DFT-r2SCAN run on Sn₂Y₂Sr₂O (space group I4/mmm) finished: plasma frequency ω_p = 1.03 eV, v_F,rms = 4.57 ×10⁵ m/s, product of resistivity and mean free path = 244 ×10⁻¹⁶ Ω m², ħω_p,min = 0.31 eV, Drude plasma energy (maximum over directions) = 1.25 eV, ρλ product along the best axis = 174 ×10⁻¹⁶ Ω m²
DFT-r2SCAN run on RhMgY (space group P6̄2m) finished: resistivity–mean free path product along the worst axis = 20.4 ×10⁻¹⁶ Ω m²